r²SCAN predicts that ScAgGa in C2/m has a ħω_p (intraband, unscreened) of 4.12 eV, a lowest unscreened intraband plasma energy over electric-field directions of 3.58 eV, a lowest bulk plasmon energy of 12.85 eV, a Q_LSP (−ε′/ε″) at 633 nm of 0.16, a total solar absorptance of an opaque surface of 44 % and a fraction of daylight transmitted by a 10-nm-thick film of 35 %.
r²SCAN predicts that La2Au5Ge3 in #72 has a zz component of the La electric-field-gradient tensor in its principal axis system of 1.10 ×10²¹ V/m², a quadrupole asymmetry parameter for lanthanum of 0.53, an abs(CQ) for La of 5.47 MHz and a highest-frequency La NQR line of 1.14 MHz.
r²SCAN gives the (10-11) TmMn6Sn6 surface in #191 a WF of 4.36 eV.
r²SCAN+rVV10 shifted to the HSE06 gap predicts that ordered Rb0.5K0.5NH2 in #6 has a static refractive index n(0) of 1.61, an ε∞ of 2.59, an index of refraction at 589 nm of 1.64, an optical anisotropy Δn in the long-wavelength limit of 0.080, an optical anisotropy Δn (589 nm) of 0.109 and a constringence of 28.
PBE0 gives a pair made of a W substitutional on Hf and a F substitutional on O (W_Hf–F_O) in ordered Hf0.5Zr0.5O2 in #7 (atomically ordered alloy) (remark: some electrons of F_O–W_Hf(-2) may be the host's own; some electrons of W_Hf(-3) may be the host's own) a binding energy for F_O[+] + W_Hf[3−] → (F_O–W_Hf)[2−] (positive if bound) of 0.72 eV.
MACE-MPA-0 (machine-learned potential) predicts that CuBi2O6 in #5 (remark: without LO-TO splitting) has an ω_max(Γ) of 538 1/cm.
r²SCAN+rVV10 predicts that C12H10N2S6 in #2 has an average atomic basin volume of carbon from Bader analysis of 9.8 Å^3, an average atomic basin volume of hydrogen from Bader analysis of 6.7 Å^3, an average atomic basin volume of nitrogen from Bader analysis of 22.5 Å^3 and an average atomic basin volume of sulfur from Bader analysis of 24.3 Å^3.
HSE06 gives F on S's site in W2MoSe2S4 in P-6m2 (site 2h at 1/3 2/3 0.41) a transition level ε(+/0) measured from the VBM of 0.46 eV and a transition level ε(+/0) measured down from the CBM of 1.02 eV.
r²SCAN with independent particles and HSE06's gap, where absorption reaches 1 per μm gives KNaNbOF5 in #129 an E(α = 1 μm⁻¹) of 6.62 eV.
r²SCAN+SOC predicts that holes in Y2GeO4(CO3) in #2 (remark: The holes are so heavy that they may hop rather than move in bands, which the calculation assumes) has a highest power factor normalised by the relaxation time at 300 K of 7.3 ×10¹⁰ W/(m K² s), a highest power factor normalised by the relaxation time at 600 K of 5.9 ×10¹⁰ W/(m K² s) and a highest power factor normalised by the relaxation time at 900 K of 4.9 ×10¹⁰ W/(m K² s).
r²SCAN predicts that ordered Cd0.2Zn0.8Se in #156 has a me* of 0.14 m0.
r²SCAN+rVV10 with dielectric-dependent hybrid r²SCAN band edges predicts that a CdZnTe2 (100) [P-4m2] [zincblende (110)]/InGaSb2 (100) [P-4m2] [zincblende (110)] heterostructure (remark: not checked against measurements) has a valence band offset ΔEv (positive if lower in InGaSb2) of -0.91 eV and a conduction band offset ΔEc (positive if lower in InGaSb2) of 0.85 eV.